{"formula": "Nb2GaC MAX phase", "sg": "P63/mmc", "xc": "PBEsol", "cell volume (8 atoms) [Å³]": 113.4}
{"formula": "O3-NaScO2", "sg": "R-3m", "xc": "HSE06", "cell volume (hexagonal axes) [Å³]": 140.0, "number of atoms in the cell": 12}
{"formula": "PbTiSe3", "sg": "P4mm", "xc": "PET-OMAD-S (machine-learned potential)", "cell volume (Z = 1) [Å³]": 131.1}
{"formula": "W2RuSe4", "sg": "P-1", "xc": "HSE06", "cell volume [Å³]": 302.1, "number of formula units Z": 2}
{"formula": "LaFeMoC2", "sg": "I-4m2", "xc": "HSEsol", "cell volume (Z = 2) [Å³]": 131.4, "volume per atom [Å³]": 13.14}
{"formula": "InAl3N3As", "sg": "P3m1", "xc": "PET-MAD-S 1.6 (machine-learned potential)", "cell volume [Å³]": 113.2, "number of atoms in the cell": 8, "volume per atom [Å³]": 14.15}
{"formula": "Na4OBr2", "sg": "I4/mmm", "xc": "WC", "cell volume [Å³]": 302.5, "number of formula units Z": 2}
{"formula": "SnCdS2", "sg": "P4/mmm", "xc": "PBE", "cell volume [Å³]": 90.61, "number of formula units Z": 1, "volume per atom [Å³]": 22.65}
{"formula": "VFe2B4", "sg": "Immm", "xc": "PBEsol", "cell volume (14 atoms) [Å³]": 108.0, "volume per atom [Å³]": 7.716}
{"formula": "Hf4N5", "sg": "I4/m", "xc": "PBE", "cell volume (18 atoms) [Å³]": 229.0}
{"formula": "CeScSi", "sg": "I4/mmm", "xc": "SevenNet-0 (machine-learned potential)", "cell volume [Å³]": 285.3, "number of formula units Z": 4, "volume per atom [Å³]": 23.77}
{"formula": "Ni3GeS5", "sg": "P-3m1", "xc": "r2SCAN+rVV10", "cell volume (Z = 8) [Å³]": 1174, "volume per atom [Å³]": 16.31}
{"formula": "Ba3Sn2O7", "sg": "Cmmm", "xc": "MACE-MPA-0 (machine-learned potential)", "cell volume [Å³]": 399.7, "number of atoms in the cell": 24}
{"formula": "CaLa2ZrO6", "sg": "P21/c", "xc": "PBE", "cell volume (20 atoms) [Å³]": 299.0}
{"formula": "Ga4SnSe7", "sg": "Pc", "xc": "B3LYP", "cell volume [Å³]": 705.8, "number of atoms in the cell": 24}
{"formula": "Ba7CaGa32O56", "sg": "C2", "xc": "r2SCAN", "cell volume [Å³]": 2844, "number of formula units Z": 2, "volume per atom [Å³]": 14.81}
{"formula": "InO", "sg": "I4/mmm", "xc": "MACE-MPA-0+D3(BJ) (machine-learned potential)", "cell volume (Z = 4) [Å³]": 148.9}
{"formula": "Sc3AsS", "sg": "P21/m", "xc": "PET-MAD-S 1.6 (machine-learned potential)", "cell volume [Å³]": 203.7, "number of formula units Z": 2, "volume per atom [Å³]": 20.37}
{"formula": "PbZnS2", "sg": "P-6m2", "xc": "vdW-DF-cx", "cell volume (8 atoms) [Å³]": 218.1}
{"formula": "BiRuFe2O6", "sg": "R3", "xc": "MACE-MPA-0 (machine-learned potential)", "cell volume (hexagonal axes) [Å³]": 370.6, "number of formula units Z": 3, "volume per atom [Å³]": 12.35}
{"formula": "Th3Si2", "sg": "P4/mbm", "xc": "LDA", "cell volume [Å³]": 242.9, "number of formula units Z": 2}
{"formula": "Ta8Ni3Pt", "sg": "I4/m", "xc": "EAM (force field)", "cell volume [Å³]": 767.8, "number of formula units Z": 4, "volume per atom [Å³]": 16.00}
{"formula": "BaPtIrSi2", "sg": "I-4m2", "xc": "r2SCAN", "cell volume (Z = 2) [Å³]": 211.9}
{"formula": "ZnAg3", "sg": "Imm2", "xc": "PET-MAD-S 1.6 (machine-learned potential)", "cell volume [Å³]": 132.4, "number of formula units Z": 2}